## FeNbTe4 [P2/m]
rev-vdW-DF2 results
volume of the unit cell: 152.7 Å³
number of atoms in the cell: 6

## KMnS2 [C2/c]
SevenNet-0 (machine-learned potential) results
volume of the unit cell (16 atoms): 399.8 Å³
volume per atom: 24.99 Å³